DFT results

We ran DFT (PBEsol) on tetragonal LiY₂Cu₂ (space group No. 127) and found that its formation enthalpy is -0.14 eV/atom.
When rhombohedral Ba₂Ni₂I (space group No. 166) is calculated with r2SCAN meta-GGA, the formation enthalpy is -0.64 eV/atom.
We ran MACE-MPA-0 (machine-learned potential) on monoclinic Pt₂Ni₅Ga₂ (space group No. 12) and found that its formation enthalpy is -0.29 eV/atom.
When Zr4NbGe2Si (space group I4/mcm) is calculated with DFT (PBEsol), the formation enthalpy is -0.80 eV/atom.
When Hg4BrCl5I2 (space group Fmm2) is calculated with PBEsol+D3(BJ) (remark: doubtful: it includes the strain energy of another functional's geometry), the formation enthalpy is -0.68 eV/atom.
We ran r2SCAN meta-GGA on monoclinic InGe₃C₃N (space group No. 6) and found that its formation enthalpy is 0.32 eV/atom.
When monoclinic KMnP₄O₁₂ (space group No. 12) is calculated with r2SCAN+U, the formation enthalpy is -2.41 eV/atom.
When cubic ordered Hg₀.₁₂₅Zn₀.₈₇₅Te (space group No. 216) is calculated with HSE06 hybrid DFT, the formation enthalpy is -0.57 eV/atom.
We ran HSE06 hybrid DFT on orthorhombic NbNiPt₂ (space group No. 59) (remark: doubtful: it includes the strain energy of another functional's geometry) and found that its formation enthalpy is -0.70 eV/atom.
When orthorhombic GaVO₄ (space group No. 63) is calculated with r2SCAN+U, the formation enthalpy is -2.26 eV/atom.
We ran r2SCAN meta-GGA on Fe3Co5 (space group I4mm) and found that its formation enthalpy is -0.11 eV/atom.
When orthorhombic TaTiRu₆ (space group No. 25) is calculated with r2SCAN+rVV10 (remark: doubtful: it includes the strain energy of another functional's geometry), the formation enthalpy is -0.18 eV/atom.
When Gd2CoPo2O6(SO4)2 (space group P-1) is calculated with r2SCAN+U, the formation enthalpy is -2.08 eV/atom.
We ran optB88-vdW on HfTaSi (space group P4/nmm) and found that its formation enthalpy is -0.60 eV/atom.
When CdGaPSe (space group R3m) is calculated with WC (remark: doubtful: it includes the strain energy of another functional's geometry), the formation enthalpy is -0.41 eV/atom.
We ran r2SCAN meta-GGA on trigonal Pb₃TaTi₂O₉ (space group No. 164) and found that its formation enthalpy is -2.50 eV/atom.